DFT results

crystal  system  theory  remark  σ of the vertical level E − E_V over sites, q = -1 → -2 [eV]  σ of the vertical level E − E_V over sites, q = -2 → -1 [eV]
amorphous Si2N2O  Eu on Si's site  HSE06  this method missed its lab check in oxides; a learned potential made the glass  0.45  0.49